Compound & Space group & Method & Result \\
\hline
Ga$_{3}$P$_{2}$Sb & Imm2 & PBE & volume of the unit cell 282.8 Å³; number of atoms in the cell 12 \\
Mg$_{4}$RbP$_{3}$ & P4/mmm & PBEsol & volume of the unit cell (Z = 1) 191.2 Å³ \\
Sr2PtIn3Ga4 & P-4m2 & HISS & volume of the unit cell (10 atoms) 232.7 Å³ \\
Na3Li2InO4 & C2 & WC & volume of the unit cell 285.7 Å³; number of formula units Z 2 \\
YGdCs$_{2}$Te$_{4}$ & P$\bar{3}$m1 & r2SCAN+rVV10 & volume of the unit cell 313.0 Å³; number of formula units Z 1 \\
PdLuSr & P$\bar{6}$2m & r²SCAN & volume of the unit cell (9 atoms) 247.9 Å³ \\
Nb$_{2}$ZrO$_{7}$ & P2$_{1}$/c & r2SCAN+rVV10 & volume of the unit cell (40 atoms) 473.2 Å³ \\
SnCrCu$_{2}$Se$_{4}$ & I$\bar{4}$2m & PET-OMat-S (machine-learned potential) & volume of the unit cell (16 atoms) 384.0 Å³; volume per atom 24.00 Å³ \\
Al$_{3}$InP$_{2}$As$_{2}$ & Cm & PBEsol & volume of the unit cell 365.0 Å³; number of formula units Z 2; volume per atom 22.81 Å³ \\
SnCr$_{5}$ & Cmmm & r²SCAN & volume of the unit cell 152.3 Å³; number of atoms in the cell 12 \\
Pd$_{3}$Mn$_{2}$Zr & P$\bar{3}$m1 & r²SCAN & volume of the unit cell (Z = 2) 189.8 Å³; volume per atom 15.82 Å³ \\
3C-SiC & F$\bar{4}$3m & AM05 & volume of the unit cell (8 atoms) 82.60 Å³ \\
Ca$_{2}$SiO$_{4}$ & Pbam & r²SCAN & volume of the unit cell (Z = 2) 154.6 Å³ \\
Ga$_{2}$AgTi & P4/mmm & PBEsol & volume of the unit cell (4 atoms) 62.29 Å³; volume per atom 15.57 Å³ \\
ReSr$_{2}$LiN$_{4}$ & P2$_{1}$/m & r2SCAN+rVV10 & volume of the unit cell (16 atoms) 235.0 Å³ \\
Ga$_{2}$W$_{2}$TaB$_{4}$ & Immm & r²SCAN & volume of the unit cell 193.7 Å³; number of atoms in the cell 18 \\
Ta$_{2}$MnMg$_{2}$O$_{8}$ & C2/c & PBE+U & volume of the unit cell (Z = 4) 613.1 Å³; volume per atom 11.79 Å³ \\
clinopyroxene MgGeO$_{3}$ & - & rigid-ion Morse (force field) & volume of the unit cell 464.3 Å³; number of atoms in the cell 40 \\
SnMg$_{4}$Ca$_{4}$Ge$_{3}$ & I4mm & MACE-MPA-0 (machine-learned potential) & volume of the unit cell 592.4 Å³; number of atoms in the cell 24 \\
AlMo$_{4}$TiC$_{2}$ & P$\bar{6}$m2 & MACE-MPA-0 (machine-learned potential) & volume of the unit cell (Z = 1) 107.4 Å³ \\
InYS$_{3}$ & Cmc2$_{1}$ & PET-OMat-S+D3(BJ) (machine-learned potential) & volume of the unit cell (20 atoms) 507.3 Å³ \\
EuBaHfTiO6 & F-43m & PBE & volume of the unit cell (Z = 4) 538.4 Å³ \\
FeZnO$_{2}$ & Cm & r2SCAN+U & volume of the unit cell (8 atoms) 96.64 Å³ \\
SnZnS2 & Pm & rev-vdW-DF2 & volume of the unit cell 99.16 Å³; number of atoms in the cell 4; volume per atom 24.79 Å³ \\
wurtz-stannite CdLi$_{2}$GeS$_{4}$ & - & r2SCAN+rVV10 & volume of the unit cell (Z = 2) 335.7 Å³ \\
NiAs-type ScTe & P6$_{3}$/mmc & RPBE & volume of the unit cell 105.6 Å³; number of atoms in the cell 4 \\
SnSi$_{2}$Ge$_{3}$ & I$\bar{4}$m2 & GFN1-xTB (tight binding) & volume of the unit cell 294.4 Å³; number of atoms in the cell 12 \\
Y3AgCd2 & P-3m1 & MACE-MPA-0 (machine-learned potential) & volume of the unit cell (Z = 1) 154.6 Å³; volume per atom 25.77 Å³ \\
BiO$_{2}$ & C2/c & PBEsol & volume of the unit cell (24 atoms) 339.0 Å³ \\
Cs2KMnF6 & Fm-3m & optB86b-vdW & volume of the unit cell 735.6 Å³; number of formula units Z 4 \\
NbZrBaSe$_{5}$ & P$\bar{1}$ & r²SCAN & volume of the unit cell 1779 Å³; number of formula units Z 8 \\
Si$_{3}$Sn & Pm$\bar{3}$m & r²SCAN & volume of the unit cell 72.45 Å³; number of formula units Z 1 \\